1. cubic TiCoCuAl [F-43m, #216], Ni_Cu defect, substituted fraction x = 1/8: DFT (PBEsol) substitutional energy -0.73 eV
2. Pb3WO6 [P21/c]: r2SCAN+rVV10 average electron effective mass 1.70 m_0
3. rhombohedral SnTe [R3m, #160], electrons as charge carriers: HSE06 + SOC Seebeck coefficient α for a doping density of 1e+20/cm³ at 600 K -152 μV K⁻¹, Seebeck coefficient α for a doping density of 1e+21/cm³ at 600 K -97 μV K⁻¹
4. Ta2NbAl [P4/mmm]: r2SCAN meta-GGA free-carrier plasma energy without interband screening 4.16 eV, minimum unscreened ħω_p over polarizations 3.91 eV, energy of the lowest plasmon mode 18.85 eV, solar absorptance at zero transmittance 40 %, visible light transmittance of a 10 nm film 14 %, hyperbolic bandwidth 0.00 eV